| formula | symmetry | theory | volume of the unit cell (Z = 4) [Å³] |
|---|---|---|---|
| orthorhombic AgScBaSe$_{3}$ | Cmcm | PET-MAD-S 1.6 (machine-learned potential) | 611.9 |